Calculated properties

triclinic barium tin vanadium chloride BaSn2VCl8 (P-1, triclinic)
functional: r²SCAN+U+rVV10
distance to the next valence band of its spin: 0.02 eV

tetragonal TlInTe2 (I4/mcm, tetragonal), using the r2SCAN-rVV10 relaxed structure
functional: HSE06
theoretical least direct gap: 1.08 eV

triclinic RbPoO2(OH) (P-1, triclinic)
functional: r²SCAN
electrons per atom (filled shells, H 1s): 0.3
band centre from the valence band top (filled shells, H 1s): -5.44 eV

orthorhombic platinum tin antimonide Pt3Sn2Sb (Cmcm, orthorhombic)
functional: r²SCAN
elastic constant (C44): 51.3 GPa
elastic constant (C55): 51.6 GPa
elastic constant (C66): 30.2 GPa

orthorhombic YPtGeSi (Cmcm, orthorhombic)
functional: r²SCAN
states at the Fermi level per eV per atom of its element (Y 4d): 0.39
states at the Fermi level per eV per atom of its element (Pt 5d): 0.14
states at the Fermi level per eV per atom of its element (Ge 4s): 0.029
states at the Fermi level per eV per atom of its element (Ge 4p): 0.20
states at the Fermi level per eV per atom of its element (Si 3p): 0.15

cubic beryllium aluminum selenide BeAl2Se4 (Fd-3m, cubic)
functional: r²SCAN
highest zone-centre line's slope with pressure: 7.80 cm⁻¹ per GPa
highest zone-centre line's Grüneisen parameter: 1.35
highest Raman-active line's slope with pressure: 11.61 cm⁻¹ per GPa
least Grüneisen parameter of a zone-centre line above 50 cm⁻¹: -0.21
bulk modulus under hydrostatic pressure: 79 GPa
highest vibration at Γ, without the longitudinal shift: 459 cm⁻¹

tetragonal YPt2B2C (I4/mmm, tetragonal)
functional: r²SCAN
density of states within about 0.2 eV of the Fermi level: 0.337 states/eV per atom
Drude plasma energy (mean over directions): 5.271 eV
Drude plasma energy (in the basal plane): 5.085 eV
Drude plasma energy (along c): 5.625 eV
resistivity times mean free path, ρλ (mean over directions): 11.99 10⁻¹⁶ Ω m²
resistivity times mean free path, ρλ (in the basal plane): 12.40 10⁻¹⁶ Ω m²

NiRh4Ge2 (R-3m)
functional: r²SCAN
colour CIELAB (L*): 79
colour CIELAB (a*): 0.00
colour CIELAB (b*): 2
colour CIELAB (C*): 2

Hf2Co6B (Fm-3m)
functional: r²SCAN
remark: metallic, and in good metals electrons carry most of the heat
bulk over shear modulus: 2.23
longitudinal sound speed: 5.57 km/s
transverse sound speed: 2.95 km/s
mean sound speed: 3.30 km/s
Debye temperature: 433 K
minimum lattice thermal conductivity: 1.2 W/(m K)

orthorhombic La4GeCBi (Cmcm, orthorhombic)
functional: r²SCAN
magnetic moment: 0.1 μB/atom

rhombohedral KYTeSe (R3m, rhombohedral)
functional: r²SCAN+rVV10
electron effective mass: 0.53 m_e

NbWMn4 (F-43m)
functional: r²SCAN
field gradient Vzz (Mn): 1.20 ×10²¹ V/m²
field gradient's asymmetry (Mn): 0.38
quadrupole coupling size (Mn): 9.56 MHz
highest NQR line (Mn): 2.79 MHz